## BaPbSi2O6 in Cmcm
r2SCAN meta-GGA results
electronic contribution to the dielectric constant: 3.19
ionic dielectric constant: 6.39
refractive index: 1.79
birefringence: 0.074
below-gap reflectance: 0.080
α_el: 15.8 Å³ per formula unit

## MnV(PO4)2F2 in P-1
r2SCAN+U and HSE06 results
electronic contribution to the dielectric constant: 3.98
ionic dielectric constant: 13.0
refractive index: 2.00
birefringence: 0.360
below-gap reflectance: 0.111
α_el: 19.8 Å³ per formula unit